Computed values

crystal  symmetry  theory  result
Li4AmAs2  R-3m  r²SCAN  states at the Fermi level per eV per atom of its element (Am 6d) 0.22; states at the Fermi level per eV per atom of its element (Am 5f) 0.67; states at the Fermi level per eV per atom of its element (As 4s) 0.002; states at the Fermi level per eV per atom of its element (As 4p) 0.078
cubic RuIrZnSn  No. 216  r²SCAN  states at the Fermi level per eV per atom of its element (Ru 4d) 0.50; states at the Fermi level per eV per atom of its element (Ir 5d) 0.24; states at the Fermi level per eV per atom of its element (Zn 3d) 0.014; states at the Fermi level per eV per atom of its element (Sn 5s) 0.014; states at the Fermi level per eV per atom of its element (Sn 5p) 0.12
tetragonal Mg<sub>2</sub>AgIn  No. 123  r²SCAN  states at the Fermi level per eV per atom of its element (Ag 4d) 0.040; states at the Fermi level per eV per atom of its element (In 5s) 0.091; states at the Fermi level per eV per atom of its element (In 5p) 0.56
TaCuZn2  P4mm  r²SCAN  states at the Fermi level per eV per atom of its element (Ta 5d) 0.92; states at the Fermi level per eV per atom of its element (Cu 3d) 0.12; states at the Fermi level per eV per atom of its element (Zn 3d) 0.011
orthorhombic V<sub>9</sub>Cu  No. 65  r²SCAN  states at the Fermi level per eV per atom of its element (V 3d) 1.22; states at the Fermi level per eV per atom of its element (Cu 3d) 0.14
hexagonal NaYbSe<sub>2</sub>  No. 194  r2SCAN+rVV10  states at the Fermi level per eV per atom of its element (Yb 5d) 0.030; states at the Fermi level per eV per atom of its element (Yb 4f) 1.89; states at the Fermi level per eV per atom of its element (Se 4p) 0.36
orthorhombic Ce<sub>2</sub>PaO<sub>6</sub>  No. 71  r²SCAN  states at the Fermi level per eV per atom of its element (Ce 5d) 0.019; states at the Fermi level per eV per atom of its element (Ce 4f) 2.22; states at the Fermi level per eV per atom of its element (Pa 6d) 0.012; states at the Fermi level per eV per atom of its element (Pa 5f) 0.084; states at the Fermi level per eV per atom of its element (O 2p) 0.019
Cu2ZnSnTe3Se  Cm  r2SCAN+rVV10  states at the Fermi level per eV per atom of its element (Se 4p) 0.021
tetragonal FeNiZn<sub>2</sub>  No. 123  r²SCAN  states at the Fermi level per eV per atom of its element (Fe 3d) 0.65; states at the Fermi level per eV per atom of its element (Ni 3d) 0.46; states at the Fermi level per eV per atom of its element (Zn 3d) 0.012
tetragonal TiNbMnCo  No. 99  r²SCAN  states at the Fermi level per eV per atom of its element (Ti 3d) 0.63; states at the Fermi level per eV per atom of its element (Nb 4d) 0.79; states at the Fermi level per eV per atom of its element (Mn 3d) 0.48; states at the Fermi level per eV per atom of its element (Co 3d) 0.35
Ti3Mn5P4  Pm  r²SCAN  states at the Fermi level per eV per atom of its element (Ti 3d) 0.73; states at the Fermi level per eV per atom of its element (Mn 3d) 0.63; states at the Fermi level per eV per atom of its element (P 3p) 0.10
tetragonal Rh<sub>4</sub>PtZn<sub>2</sub>Ga  No. 123  r²SCAN  states at the Fermi level per eV per atom of its element (Rh 4d) 1.24; states at the Fermi level per eV per atom of its element (Pt 5d) 1.40; states at the Fermi level per eV per atom of its element (Zn 3d) 0.020; states at the Fermi level per eV per atom of its element (Ga 4s) 0.093; states at the Fermi level per eV per atom of its element (Ga 4p) 0.12
hexagonal Sc<sub>2</sub>O<sub>2</sub>Te  No. 194  r²SCAN  states at the Fermi level per eV per atom of its element (Sc 3d) 0.028; states at the Fermi level per eV per atom of its element (O 2p) 0.002; states at the Fermi level per eV per atom of its element (Te 5s) 0.001; states at the Fermi level per eV per atom of its element (Te 5p) 0.020
AgNiAuO4  Imma  r2SCAN+U  states at the Fermi level per eV per atom of its element (Ag 4d) 0.30; states at the Fermi level per eV per atom of its element (Ni 3d) 0.27; states at the Fermi level per eV per atom of its element (Au 5d) 0.44; states at the Fermi level per eV per atom of its element (O 2p) 0.39
rhombohedral Sr<sub>2</sub>CaAl<sub>9</sub>  No. 166  r²SCAN  states at the Fermi level per eV per atom of its element (Sr 4d) 0.36; states at the Fermi level per eV per atom of its element (Ca 3d) 0.35; states at the Fermi level per eV per atom of its element (Al 3p) 0.30
orthorhombic Pd<sub>8</sub>AlSn<sub>2</sub>  No. 71  r²SCAN  states at the Fermi level per eV per atom of its element (Pd 4d) 0.20; states at the Fermi level per eV per atom of its element (Al 3p) 0.30; states at the Fermi level per eV per atom of its element (Sn 5s) 0.071; states at the Fermi level per eV per atom of its element (Sn 5p) 0.34